Simulation summary

| Crystal | Space group | Method | Convex hull distance ΔE_hull [meV/atom] | Atomization energy per atom [eV atom⁻¹] | DOS at the Fermi level [per eV per atom] | Band value of the electronic specific heat coefficient [mJ/(mol K²)] | Volumetric mass density [g/cc] |
|---|---|---|---|---|---|---|---|
| La2MnRu2 | Immm | r²SCAN | 52 | 4.92 | 0.56 | 6.65 | 8.16 |